Computed values

* orthorhombic TiSi (titanium monosilicide) (space group Cmmm): LAK unit-cell volume 58.94 Å³, number of formula units Z 2, volume per atom 14.74 Å³